DFT results

formula  symmetry  method  remark  result
rhombohedral vanadium trifluoride  R-3c  DFT (PBE)  -  magnetic moment 2.0 μB/formula unit
tetragonal FeNb<sub>4</sub>Te<sub>4</sub>  P4/mcc  r2SCAN meta-GGA  the magnetic order is undecided  net moment 0.00 μB/formula unit
L10 FeCo  P4/mmm  mBEEF  -  magnetic moment per formula unit 4.80 μB
orthorhombic Mg<sub>2</sub>LuLaFe<sub>2</sub>  Pnma  DFT (PBE)  another spin order may be lower  magnetic moment 2.95 μB/formula unit
SrFeAlSe4  P4/nbm  r2SCAN meta-GGA  another spin order may be lower  net moment 5.00 μB/formula unit
MnNi6Pt12  R-3  r2SCAN meta-GGA  -  total spin moment 13.56 μB/formula unit
MnSi4  Im-3m  DFT (PBEsol)  another spin order may be lower  total magnetic moment per formula unit 0.98 μB
tetragonal SrCoSi  P4/nmm  r2SCAN meta-GGA  -  total spin moment per formula unit 0.00 μB